DFT results

Task: estimate the r²SCAN result for sulvanite Cu3NbTe4.
Answer: large-polaron binding energy for holes 1 meV and Fröhlich polaron binding energy Ep (electron) 2 meV

Q: What does r²SCAN give for Hg3BeTe4 (I-42m)?
A: The large-polaron binding energy for holes is 8 meV and the Fröhlich polaron binding energy Ep (electron) is 3 meV.

Q: What does r²SCAN give for cubic BaSnO3 (Pm-3m)?
A: The large-polaron binding energy for holes is 205 meV and the Fröhlich polaron binding energy Ep (electron) is 71 meV.

Task: estimate the r²SCAN result for ordered CdSe0.25S0.75 (Pmn2_1).
Answer: large-polaron binding energy for holes 44 meV and Fröhlich polaron binding energy Ep (electron) 17 meV

Q: What does r²SCAN give for HfSe3 (P2_1/m)?
A: The large-polaron binding energy for holes is 12 meV and the Fröhlich polaron binding energy Ep (electron) is 16 meV.